At the r2SCAN level, the (101̄0) surface plane of Ti₃O₂ (titanium oxide) [R3̄c, rhombohedral] (terminated by Ti₃O₂ over Ti₃O₂) shows a tensile surface stress τ averaged over in-plane directions of 0.3 N/m.
According to r2SCAN, the (001) surface of Sr7Os4O19 [C2/m] (ending in Sr over O) has a tensile surface stress τ averaged over in-plane directions of 0.6 N/m.
At the r2SCAN level, the (001) surface of MgTi5O10 [P21/m] (ending in 2 O over MgO) shows a tensile surface stress τ averaged over in-plane directions of 1.6 N/m.
According to r2SCAN, the (100) surface plane of YAgS₂ (yttrium silver sulfide) [Pnma, orthorhombic] (terminated by S over Ag) has a tensile surface stress τ averaged over in-plane directions of 0.7 N/m.
At the r²SCAN+U level, the (0001) surface plane of CoSnF₆ (cobalt tin fluoride) [R3̄, rhombohedral] (terminated by a half layer of Co over 3 F) shows a tensile surface stress τ averaged over in-plane directions of 0.1 N/m.
At the r2SCAN level, the (100) surface of Sc4C2As [Cmcm] (ending in Sc4C2As over Sc4C2As) shows a tensile surface stress τ averaged over in-plane directions of 0.3 N/m.
At the r2SCAN level, half-Heusler PbAuHo(100) (terminated by a half layer of Au over HoPb) shows a tensile surface stress τ averaged over in-plane directions of 0.4 N/m.
According to r2SCAN, ordered Ba₀.₅Ca₀.₅ZnGe(0001) [P3̄m1, trigonal] (terminated by a half layer of Ba over Ge) has a tensile surface stress τ averaged over in-plane directions of 0.4 N/m.
At the r²SCAN+rVV10 level, the (0001) surface plane of CsNdTe₂ (cesium neodymium telluride) [R3̄m, rhombohedral] (terminated by a half layer of Cs over Te) shows a tensile surface stress τ averaged over in-plane directions of 0.0 N/m.
According to r2SCAN, the (001) surface of BaRuRhGe2 [I-4m2] (ending in half a plane of Ba over Ge) has a tensile surface stress τ averaged over in-plane directions of 0.5 N/m.
At the r2SCAN level, the (001) surface of Ni3P [Cmcm] (ending in half a plane of NiP over Ni) shows a tensile surface stress τ averaged over in-plane directions of 1.9 N/m.
According to r2SCAN, the (100) surface of Sr2MgReO6 [I4/m] (ending in O over O) has a tensile surface stress τ averaged over in-plane directions of 0.3 N/m.
According to r2SCAN, intermetallic YCo₂In(100) [Pmma, orthorhombic] (terminated by a half layer of Co over YCoIn) has a tensile surface stress τ averaged over in-plane directions of 2.1 N/m.
According to r2SCAN, BaB₃F₁₂(101̄0) [P6₃/m, hexagonal] (terminated by a half layer of F over a half layer of F and B) (remark: The work function lies outside the usual range, so it may be wrong) has a tensile surface stress τ averaged over in-plane directions of 0.1 N/m.
At the r2SCAN level, intermetallic LaYPt₂Ga₂(0001) [P3̄m1, trigonal] (terminated by a half layer of La over PtGa) shows a tensile surface stress τ averaged over in-plane directions of 0.5 N/m.
At the r²SCAN+rVV10 level, the (102̄) surface plane of BiScS₃ (bismuth scandium sulfide) [P2₁/m, monoclinic] (terminated by S over ScS) shows a tensile surface stress τ averaged over in-plane directions of 0.7 N/m.
According to r2SCAN, the (110) surface plane of MgNb₂O₆ (magnesium niobate) [P4₂/mnm, tetragonal] (terminated by 2 O over O) has a tensile surface stress τ averaged over in-plane directions of 0.5 N/m.
At the r2SCAN level, the (001) surface of ThSi2-type YSi2 [I41/amd] (ending in Si over Y) shows a tensile surface stress τ averaged over in-plane directions of -1.4 N/m.
At the r2SCAN level, intermetallic NbPt₂(011) [Immm, orthorhombic] (terminated by Pt over Nb) shows a tensile surface stress τ averaged over in-plane directions of 3.4 N/m.
At the r2SCAN level, intermetallic Y₆Co₂Zn(101) [Immm, orthorhombic] (terminated by a half layer of Zn over YCo) shows a tensile surface stress τ averaged over in-plane directions of 0.7 N/m.
At the r2SCAN level, Ti₄C₃O(201) [Cmmm, orthorhombic] (terminated by Ti₄C₃O over Ti₄C₃O) shows a tensile surface stress τ averaged over in-plane directions of 3.1 N/m.
According to r2SCAN, intermetallic Pd₃Pt₂Ag(100) [P4/mmm, tetragonal] (terminated by a half layer of Pd over Pt₂Ag) has a tensile surface stress τ averaged over in-plane directions of 1.7 N/m.
According to r2SCAN, the (111) surface plane of Bi₂PdO₄ (bismuth palladium oxide) [P4/ncc, tetragonal] (terminated by a half layer of Bi over O, O, BiPdO, O, a half layer of Bi and O) has a tensile surface stress τ averaged over in-plane directions of 0.8 N/m.
According to r²SCAN+rVV10, La₄PTe₂S(111) [P2/m, monoclinic] (terminated by 2 La over PTe₂S) has a tensile surface stress τ averaged over in-plane directions of 1.0 N/m.
At the r2SCAN level, NiAs-type chromium monotelluride(101̄0) (terminated by Te over 2 Cr) shows a tensile surface stress τ averaged over in-plane directions of 1.5 N/m.
According to r2SCAN, the (112) surface of La5MgRe3O16 [P-1] (ending in 2 O over O) has a tensile surface stress τ averaged over in-plane directions of 0.8 N/m.
According to r2SCAN, the (210) surface plane of Y₃GaC (yttrium gallium carbide) [Pm3̄m, cubic] (terminated by a half layer of YGa over Y₂C) has a tensile surface stress τ averaged over in-plane directions of 1.0 N/m.
At the r²SCAN+rVV10 level, the (20-1) surface of Tl2Hg3S4 [C2/c] (ending in Tl over S, Hg, Tl, HgS2 and S) shows a tensile surface stress τ averaged over in-plane directions of 0.4 N/m.
At the r2SCAN level, the (100) surface plane of BaNb₅O₈ (barium niobium oxide) [P4/m, tetragonal] (terminated by a half layer of Ba over O) shows a tensile surface stress τ averaged over in-plane directions of 1.4 N/m.
According to r2SCAN, RhSbS(210) [P2₁3, cubic] (terminated by S over S and 2 Rh) has a tensile surface stress τ averaged over in-plane directions of 1.0 N/m.
At the r²SCAN+rVV10 level, the (001) surface plane of Ba₆BiSe₄ (barium bismuth selenide) [Cmcm, orthorhombic] (terminated by a half layer of BaBi over Ba) shows a tensile surface stress τ averaged over in-plane directions of 0.0 N/m.
At the r2SCAN level, the (103) surface plane of Hg-1212 (Hg-1212) (terminated by O over O and Ba) shows a tensile surface stress τ averaged over in-plane directions of 0.4 N/m.